{"compound": "Gd₆CoTe₂ (gadolinium cobalt telluride)", "space_group": "P-62m", "method": "hybrid DFT (HSE06)", "remark": "doubtful", "theoretical band gap [eV]": 0.00}
{"compound": "Na", "space_group": "Im-3m", "method": "DFT (r2SCAN)", "vibrational Helmholtz free energy at 50 K [meV atom⁻¹]": 15, "vibrational Helmholtz free energy at 100 K [meV atom⁻¹]": 7, "vibrational Helmholtz free energy at 200 K [meV atom⁻¹]": -26, "vibrational Helmholtz free energy at 298 K [meV atom⁻¹]": -70, "vibrational Helmholtz free energy at 600 K [meV atom⁻¹]": -250, "vibrational Helmholtz free energy at 1000 K [meV atom⁻¹]": -550}
{"compound": "BaTeS₃", "space_group": "Pnma", "method": "r2SCAN+rVV10", "vibrational Helmholtz free energy at 50 K [meV atom⁻¹]": 29, "vibrational Helmholtz free energy at 100 K [meV atom⁻¹]": 23, "vibrational Helmholtz free energy at 200 K [meV atom⁻¹]": 0.0, "vibrational Helmholtz free energy at 298 K [meV atom⁻¹]": -35, "vibrational Helmholtz free energy at 600 K [meV atom⁻¹]": -182, "vibrational Helmholtz free energy at 1000 K [meV atom⁻¹]": -437}
{"compound": "Li2CuAs", "space_group": "F-43m", "method": "DFT (r2SCAN)", "magnetic moment [μB/atom]": 0.00}
{"compound": "non-crystalline Zr₅₃W₃₂Y₁₅", "method": "DFT (r2SCAN)", "remark": "a learned potential made the glass", "gravimetric density [g/cm3]": 9.026, "mean coordination number": 12.361, "mean bond distance [Å]": 3.157, "energy of formation from the elements [eV/atom]": 0.271}
{"compound": "MoTbO₄Cl", "space_group": "C2/m", "method": "DFT (r2SCAN)", "lattice thermal conductivity κa at 300 K from r2SCAN BTE calculations [W/(m K)]": 1.97, "lattice thermal conductivity along the b axis at 300 K (BTE, r2SCAN) [W/(m K)]": 1.82, "κph ∥ c (300 K, BTE, r2SCAN) [W/(m K)]": 2.21, "κ-weighted median phonon MFP (r2SCAN, BTE, 300 K) [nm]": 16.4, "Tr(κL)/3 of the isotopically pure material at 300 K (BTE, r2SCAN functional) [W/(m K)]": 2.05, "relative weight of four-phonon processes in the scattering of heat-conducting phonons at 300 K (r2SCAN Boltzmann transport) [%]": 20.7}
{"compound": "LaY₃Se₆ (lanthanum yttrium selenide)", "space_group": "P2₁/m", "system": "absolute temperature 300 K", "method": "r2SCAN+rVV10", "phononic part of the thermal conductivity [W/(m K)]": 2.6, "lattice contribution to thermal conductivity in the isotopically pure limit [W/(m K)]": 2.6, "phonon thermal conductivity for a grain size of 100 nm [W/(m K)]": 1.9, "phonon thermal diffusivity [mm²/s]": 1.7, "CV [MJ/(m³ K)]": 1.48, "heat-capacity-weighted phonon–phonon linewidth in per cent of frequency": 1.2}
{"compound": "2H-GaAs", "system": "interstitial hydrogen (Hᵢ)", "method": "hybrid DFT (HSE06)", "(+/-) defect level above the top of the valence band [eV]": 0.75, "(+/-) defect level below the bottom of the conduction band [eV]": 0.59}
{"compound": "In0.625Al0.375As0.9375P0.0625/In0.5Al0.5As on InP(001)", "method": "HSE06 + spin-orbit coupling", "conduction band offset (In₀.₅Al₀.₅As relative to In₀.₆₂₅Al₀.₃₇₅As₀.₉₃₇₅P₀.₀₆₂₅) [eV]": 0.153, "valence band offset (In₀.₆₂₅Al₀.₃₇₅As₀.₉₃₇₅P₀.₀₆₂₅ relative to In₀.₅Al₀.₅As) [eV]": 0.077, "theoretical band gap Eg of In₀.₆₂₅Al₀.₃₇₅As₀.₉₃₇₅P₀.₀₆₂₅ [eV]": 1.199, "theoretical band gap Eg of In₀.₅Al₀.₅As [eV]": 1.429}
{"compound": "GaN (gallium nitride)", "system": "defect pair of a sulfur substitutional on nitrogen and interstitial fluorine (S_N–Fᵢ)", "method": "hybrid DFT (HSE06)", "remark": "the host may rearrange around S_N–F_i(+2); F_i can rearrange into a lower defect", "pairing energy ((S_N-Fᵢ)•• from S_N• + Fᵢ•, positive = bound) [eV]": 0.09}
{"compound": "V₂GaC(0001) (P6₃/mmc)/Ba₂ZrO₄(001) (I4/mmm)", "method": "r2SCAN+rVV10", "remark": "this method failed a lab check: work of separation", "work of interfacial separation [J/m²]": 1.04}
{"compound": "Cu2ZnSn0.125Ge0.875S4", "space_group": "I-4", "system": "random alloy", "method": "DFT (r2SCAN)", "mixing energy [meV atom⁻¹]": 1.3, "symmetric Margules parameter W [eV per shared site]": 0.095, "volumetric mass density [g/cm3]": 4.43, "volume in excess of the Vegard's law prediction [%]": 0.0}
{"compound": "SmTmS3", "space_group": "Pnma", "method": "DFT (r2SCAN)", "closest Tm–S contact distance [Å]": 2.70, "closest Sm–S contact distance [Å]": 2.78}
{"compound": "SiO₂-Al₂O₃-CaO glass (23.5 mol% Al₂O₃ and 7.4 mol% CaO, balance SiO₂)", "method": "r2SCAN+rVV10", "remark": "a learned potential made the glass", "ion-clamped dielectric constant": 2.29, "total static dielectric constant": 5.37}
{"compound": "SrCaAg2", "space_group": "P4/mmm", "system": "(110) surface, 10.6 Å film", "method": "hybrid DFT (HSE06)", "theoretical band gap [eV]": 0.00}
{"compound": "ZrAgKSeS₂", "space_group": "P2₁/m", "method": "hybrid DFT (HSE06)", "theoretical band gap [eV]": 1.09}